Simulation summary

[r²SCAN] NiFe intermetallic (No. 65): cell volume V (12 atoms) = 134.7 Å³
[revPBE+D3(BJ)] Al2 As1 In1 P2 (No. 156): unit-cell volume = 133.8 Å³, number of atoms in the cell = 6
[PBE+U] F4 O1 Sr1 V1 (No. 43): unit cell volume = 1556 Å³, number of formula units Z = 16
[PET-OMat-S (machine-learned potential)] As1 C1 Cs1 La2 (No. 99): conventional cell volume = 197.3 Å³, number of atoms in the cell = 5
[GGA-PBEsol] Ag1 P2 Se2 Tl3 (No. 115): cell volume (Z = 1) = 222.5 Å³, volume per atom = 27.81 Å³
[r²SCAN] Y8CoIr3Pd2 intermetallic (No. 6): cell volume V (Z = 1) = 315.7 Å³
[GGA-PBEsol] CaGaAl (P63/mmc): unit cell volume (Z = 4) = 258.9 Å³
[r²SCAN+rVV10] B31 N32 Ru1 (No. 44): cell volume = 1164 Å³, number of formula units Z = 2
[PET-OMAD-S (machine-learned potential)] Hg1 Mg4 S1 Te4 (No. 160): conventional cell volume (hexagonal axes) = 938.0 Å³, number of atoms in the cell = 30
[GGA-PBEsol] Ba1 Ca2 O6 Se1 (No. 148): unit-cell volume (hexagonal axes) = 423.3 Å³, number of formula units Z = 3
[r²SCAN] Ti2Be17 (R-3m): cell volume (hexagonal axes) = 499.3 Å³, number of formula units Z = 3
[r²SCAN] Zn2SnO4 (zinc tin oxide) (No. 55): unit cell volume = 162.5 Å³, number of atoms in the cell = 14
[r²SCAN] Nb6AlSb (niobium aluminum antimonide) (No. 200): volume of the unit cell = 143.6 Å³, number of atoms in the cell = 8
[r²SCAN+U] B2 Co2 O5 (No. 5): unit-cell volume (18 atoms) = 242.5 Å³, volume per atom = 13.47 Å³
[HSE06] C4 Mo2 Si1 Zr1 (No. 156): volume of the conventional unit cell = 101.6 Å³, number of formula units Z = 1, volume per atom = 12.71 Å³
[SevenNet-0 (machine-learned potential)] Sr2ZrTiO6 (Pmm2): unit cell volume = 138.4 Å³, number of formula units Z = 1
[PBE+D3(BJ)] S1 Se1 Sn1 (No. 8): unit-cell volume (24 atoms) = 577.8 Å³
[PBE+U] B1 Eu2 Si3 Tb3 (No. 193): volume of the unit cell = 433.8 Å³, number of atoms in the cell = 18, volume per atom = 24.10 Å³
[r²SCAN] MnNi3S4 (manganese nickel sulfide) (No. 215): unit cell volume (Z = 1) = 133.1 Å³
[HSE06] Cl4 I2 La1 Y1 (No. 38): conventional cell volume (16 atoms) = 532.5 Å³
[GGA-PBEsol] rhombohedral In2O3: unit cell volume (hexagonal axes, Z = 6) = 390.4 Å³, volume per atom = 13.01 Å³
[r²SCAN] Al1 Ga1 P1 Sb1 (No. 160): unit cell volume (hexagonal axes) = 293.6 Å³, number of formula units Z = 3
[r²SCAN+rVV10] zinc-blende CdSe (F-43m): unit-cell volume (8 atoms) = 227.1 Å³
[GFN1-xTB (tight binding)] PbGe9 (lead germanide) (No. 44): unit cell volume = 514.6 Å³, number of atoms in the cell = 20